{"compound": "InAuMgS2", "space_group": "P21/m, No. 11", "method": "r²SCAN+rVV10", "unit cell volume (Z = 16) [Å³]": 1650}
{"compound": "ZrHfS4", "space_group": "I41/a, No. 88", "method": "SevenNet-0+D3(BJ) (machine-learned potential)", "unit-cell volume [Å³]": 482.0, "number of formula units Z": 4, "volume per atom [Å³]": 20.08}
{"compound": "PdAu2Sn4", "space_group": "R-3m", "method": "PET-OMat-S (machine-learned potential)", "unit cell volume (hexagonal axes) [Å³]": 498.5, "number of formula units Z": 3}
{"compound": "AlPtTa6", "space_group": "Pm-3, No. 200", "method": "DFT-PBEsol", "volume of the unit cell (Z = 1) [Å³]": 135.9}
{"compound": "LCO", "space_group": "R-3m, No. 166", "method": "r²SCAN+U", "unit-cell volume (hexagonal axes) [Å³]": 116.4, "number of atoms in the cell": 12, "volume per atom [Å³]": 9.700}
{"compound": "Mg3CdZn2S6", "space_group": "Cm", "method": "PET-MAD-S 1.6 (machine-learned potential)", "volume of the conventional unit cell (Z = 2) [Å³]": 529.4}
{"compound": "cubic zirconium oxysulfide", "method": "PET-MAD-S 1.6 (machine-learned potential)", "conventional cell volume [Å³]": 187.6, "number of atoms in the cell": 12}
{"compound": "GaInAu2Se4", "space_group": "I-4, No. 82", "method": "PET-OMat-S+D3(BJ) (machine-learned potential)", "cell volume [Å³]": 416.7, "number of formula units Z": 2}
{"compound": "W3Si2", "space_group": "P4/mbm, No. 127", "method": "DFT (r2SCAN)", "volume of the conventional unit cell [Å³]": 142.8, "number of formula units Z": 2}
{"compound": "CdTiO2Se", "space_group": "P4/mmm", "method": "optB86b-vdW", "unit cell volume (5 atoms) [Å³]": 78.79}
{"compound": "HgSrKAs", "space_group": "F-43m, No. 216", "method": "WC", "unit cell volume (16 atoms) [Å³]": 458.1}
{"compound": "RbTaOBr4", "space_group": "C2", "method": "SevenNet-l3i5+D3(BJ) (machine-learned potential)", "cell volume [Å³]": 387.4, "number of formula units Z": 2}
{"compound": "NaLaRu2O6", "space_group": "P4/mmm", "method": "DFT-PBEsol", "remark": "doubtful", "volume of the unit cell [Å³]": 117.4, "number of atoms in the cell": 10, "volume per atom [Å³]": 11.74}
{"compound": "LaSr2NaSe4", "space_group": "P2/m, No. 10", "method": "PET-OMat-S (machine-learned potential)", "conventional cell volume (8 atoms) [Å³]": 239.7}
{"compound": "AgAsF4", "space_group": "P4/mmm, No. 123", "method": "SevenNet-l3i5 (machine-learned potential)", "volume of the unit cell (Z = 1) [Å³]": 81.48}
{"compound": "Ga3AgSr2", "space_group": "P-6m2, No. 187", "method": "DFT (LDA)", "unit-cell volume [Å³]": 144.1, "number of formula units Z": 1, "volume per atom [Å³]": 24.01}